Formula & Symmetry & System & Functional & Result & measured \\
\hline
Ta2NiRh2 & Cmc21 & - & r2SCAN & Ta 5d partial density of states at the Fermi level per eV per Ta atom 0.48; Ni 3d partial density of states at the Fermi level per eV per Ni atom 0.23; Rh 4d partial density of states at the Fermi level per eV per Rh atom 0.30 & - \\
Nd3WO6(BO3) & P63 & - & r2SCAN & electron DOS mass m_de 3.4 m₀; effective density of states in the conduction band at 300 K 1.6e+20 cm⁻³; energy separation to the next conduction band 0.15 eV; hole mass 4.9 m₀; m*_DOS,h 10 m₀; effective density of states for holes at T = 300 K 8.3e+20 cm⁻³ & - \\
CsInBiH & P3m1, #156 & - & r2SCAN+rVV10 shifted to the HSE06 gap & calculated E_onset − E_g 0.01 eV; α_dir(589 nm) 13 per μm; ideal solar conversion efficiency of a 0.5 micron thick PV cell without phonon-assisted absorption 12.5 % & - \\
CaPd2Bi2 & P21/m, #11 & - & r2SCAN & real part of the relative permittivity at 633 nm -2.3; imaginary part of the dielectric function at 633 nm 11 & - \\
CaRhIrAl2 & P4/nmm, #129 & - & r2SCAN & σ_abs/V for a small spherical nanoparticle in water at λ = 400–700 nm 16 μm²/μm³; σ_abs/V for a small spherical nanoparticle in water at λ = 700–1350 nm 5.3 μm²/μm³ & - \\
C22H18Br2N2O8 & C2/m, #12 & - & r2SCAN+rVV10 & occupation n_2p per N atom 3.9; occupied N 2p band centre relative to the VBM -7.42 eV; occupation n_4p per Br atom 5.0; occupied Br 4p band centre relative to the VBM -1.83 eV & - \\
MgAg2GeS4 & I-42m & - & HSE06 & calculated direct band gap 2.000 eV & - \\
K3NS2O6·H2O & P-1, #2 & (001) surface, outermost layer H, subsurface KO & r2SCAN & occupied surface-state energy relative to the VBM 0.19 eV; isotropic part of the surface stress tensor (positive for tension) -0.1 N/m & - \\
Cu2Ga2SeS3 & C2, #5 & - & HSEsol & polycrystalline longitudinal sound velocity 5.288 km s⁻¹; isotropic aggregate V_S 2.799 km s⁻¹; θ_D^el 348.8 K & - \\
RbBi2 & Fd-3m & - & r2SCAN+D4 & a-axis lattice constant 9.586 Å & a = 9.601 Å (C15 Cu2Mg type) \\
Fr2LiScF6 & Fm-3m, #225 & - & HSE06 & calculated E_g^dir 8.81 eV; calculated band gap in the presence of spin-orbit coupling 8.07 eV; calculated E_g^dir (with SOC) 8.07 eV & - \\
TaGe & P213, #198 & - & PBEsol & ω_log 15.3 meV; λ⟨ω²⟩ 100 meV² & - \\
CaLaRh & P3m1 & - & r2SCAN+rVV10 & interband imaginary permittivity ε″ at 3 eV 8.4; interband imaginary permittivity ε″ at 5 eV 3.8 & - \\
NaBeAs & P63/mmc, #194 & - & r2SCAN + SOC & equilibrium electron-hole pair density of the undoped crystal at 900 K 1e+16 cm⁻³ & - \\
ZnBe3Se4 & P-43m, #215 & - & HSE06 & calculated E_g^dir 3.56 eV; calculated band gap in the presence of spin-orbit coupling 3.41 eV; calculated E_g^dir (with SOC) 3.41 eV & - \\
strontium disulfate & P-1, #2 & - & r2SCAN & C24 -8.4 GPa; C25 4.7 GPa; C26 -6.1 GPa; C34 -6.5 GPa; C35 -0.9 GPa; C36 -9.9 GPa & - \\
Ti4WPd3 & P4/mmm, #123 & - & r2SCAN & DOS at E_F with SOC 0.86 per eV per atom & - \\
chromium(II) oxide & P42/mmc, #131 & -2.4% biaxial strain in the (001) plane, other dimensions held & TASK & electron band mass 0.88 m₀ & - \\
ScPtCu2 & I4/mmm, #139 & - & phonons alone in r2SCAN, at 300 K & electronic mean free path ℓ at T = 300 K calculated with r²SCAN 13.7 nm & - \\
Ta4Nb4Re & I4/mmm & - & r2SCAN & net spin moment 0.00 μ_B/atom & - \\
RbCaGeBr5 & C2/c, #15 & - & r2SCAN+rVV10 & ΔE(VB1–VB2) 0.15 eV & - \\
Mo3Mn3B4 & Amm2, #38 & (122) surface & r2SCAN & specific surface energy 2.87 J m-2 & - \\
Sr2IrRhIn4 & Amm2, #38 & - & r2SCAN+rVV10 & atomic volume 23.7 Å3/atom & - \\
Ag4Sn & R-3m, #166 & - & vdW-DF-cx & formation enthalpy 0.07 eV atom⁻¹ & - \\